DFT results

[HSE] α-VO(HPO4)·2H2O: largest magnitude of the magnetisation integrated over one V-centred atomic sphere = 0.73 μB, largest magnitude of the magnetisation integrated over one O-centred atomic sphere = 0.10 μB